## cubic Ta-In compound Ta3In (Pm-3n, #223)
r2SCAN results
energy of formation: 0.07 eV per atom

## Sc2TiIr5B2 (P4/mbm)
r2SCAN results
volume: 13.6 Å³ per atom